{"formula": "Fe3GeC", "sg": "Cmcm", "xc": "r2SCAN meta-GGA", "unit-cell volume [Å³]": 216.4, "number of atoms in the cell": 20}
{"formula": "LiPH2S2", "sg": "C2/m", "xc": "r²SCAN+D4", "unit-cell volume (24 atoms) [Å³]": 396.5}
{"formula": "ZnCd2HgSe4", "sg": "Cm", "xc": "DFT-LDA", "unit-cell volume [Å³]": 418.2, "number of formula units Z": 2, "volume per atom [Å³]": 26.14}
{"formula": "CdPbTe2", "sg": "R3m", "xc": "MACE-MPA-0 (machine-learned potential)", "unit-cell volume (hexagonal axes, Z = 6) [Å³]": 1013, "volume per atom [Å³]": 42.22}
{"formula": "MgPbGe2N4", "sg": "Cm", "xc": "MACE-MPA-0 (machine-learned potential)", "unit-cell volume (16 atoms) [Å³]": 227.6, "volume per atom [Å³]": 14.23}
{"formula": "RbBiS2", "sg": "R3m", "xc": "GGA-PBEsol", "unit-cell volume (hexagonal axes, Z = 3) [Å³]": 337.5}
{"formula": "BaAl2Ge2", "sg": "I4/mmm", "xc": "r2SCAN meta-GGA", "unit-cell volume (Z = 2) [Å³]": 237.9}
{"formula": "BaAu6Ge3", "sg": "R3", "xc": "r2SCAN meta-GGA", "unit-cell volume (hexagonal axes) [Å³]": 664.8, "number of formula units Z": 3}
{"formula": "GaAl2N2As", "sg": "Imm2", "xc": "r2SCAN meta-GGA", "unit-cell volume [Å³]": 165.5, "number of atoms in the cell": 12, "volume per atom [Å³]": 13.79}
{"formula": "matlockite-type BaFBr", "xc": "PET-MAD-S 1.6 (machine-learned potential)", "unit-cell volume [Å³]": 153.0, "number of formula units Z": 2}
{"formula": "SiGeCO6", "sg": "P2", "xc": "MACE-MPA-0 (machine-learned potential)", "unit-cell volume [Å³]": 112.6, "number of atoms in the cell": 9, "volume per atom [Å³]": 12.51}
{"formula": "Ba8SiGe3O16", "sg": "Pm", "xc": "r²SCAN+rVV10", "unit-cell volume [Å³]": 459.3, "number of formula units Z": 1}
{"formula": "Ta2WCo9", "sg": "P-3m1", "xc": "GGA-PBEsol", "unit-cell volume (Z = 1) [Å³]": 137.1, "volume per atom [Å³]": 11.43}
{"formula": "ScB4", "sg": "P4/mbm", "xc": "r²SCAN+rVV10", "unit-cell volume [Å³]": 187.0, "number of atoms in the cell": 20, "volume per atom [Å³]": 9.350}
{"formula": "MnReFe4Al6", "sg": "C2/m", "xc": "GGA-PBEsol", "unit-cell volume (24 atoms) [Å³]": 294.0}
{"formula": "Ta5Cr", "sg": "P4/mmm", "xc": "GGA-PBEsol", "unit-cell volume [Å³]": 99.56, "number of atoms in the cell": 6}
{"formula": "Sc3AuBe3Si2", "sg": "Cmcm", "xc": "r2SCAN meta-GGA", "unit-cell volume [Å³]": 551.2, "number of atoms in the cell": 36, "volume per atom [Å³]": 15.31}
{"formula": "TaNbVC2", "sg": "R3m", "xc": "GGA-PBE", "unit-cell volume (hexagonal axes) [Å³]": 180.7, "number of atoms in the cell": 15}
{"formula": "NbTiSi", "sg": "I4/mmm", "xc": "PET-OMat-S (machine-learned potential)", "unit-cell volume [Å³]": 190.9, "number of formula units Z": 4}
{"formula": "Li7CaCo10Al12", "sg": "Amm2", "xc": "r2SCAN meta-GGA", "unit-cell volume (60 atoms) [Å³]": 873.6}
{"formula": "Li2F", "sg": "P-3m1", "xc": "SevenNet-0 (machine-learned potential)", "unit-cell volume [Å³]": 38.75, "number of formula units Z": 1, "volume per atom [Å³]": 12.92}
{"formula": "CsTaCl6", "sg": "F-43m", "xc": "GGA-PBEsol", "unit-cell volume [Å³]": 1082, "number of atoms in the cell": 32}
{"formula": "Sb2Ge3O9", "sg": "P63/m", "xc": "r²SCAN+D3(BJ)", "unit-cell volume (28 atoms) [Å³]": 413.1}
{"formula": "KVO3", "sg": "Pbcm", "xc": "r²SCANh", "unit-cell volume [Å³]": 312.0, "number of atoms in the cell": 20}